[PBEsol] Ag2CuGa2 [C2/m]: volume of the unit cell = 152.5 Å³, number of atoms in the cell = 10
[PBE] In4Al2As3Sb3 [Cm, #8]: cell volume = 734.9 Å³, number of formula units Z = 2
[r²SCAN] ThPt [Pnma, #62]: conventional cell volume (Z = 4) = 196.7 Å³
[vdW-DF3-opt2] pyrochlore neodymium zirconate: cell volume (Z = 8) = 1222 Å³
[r²SCAN] NaN3 [Cm]: volume of the conventional unit cell = 112.4 Å³, number of atoms in the cell = 8, volume per atom = 14.05 Å³
[rev-vdW-DF2] Sc2Ge2S5 [P-3m1]: volume of the unit cell = 186.0 Å³, number of formula units Z = 1
[PBE] Be2Ge [Fm-3m]: unit cell volume = 156.5 Å³, number of atoms in the cell = 12, volume per atom = 13.04 Å³
[r²SCAN] Ba2NpAmO6 [Fm-3m]: unit cell volume = 689.2 Å³, number of formula units Z = 4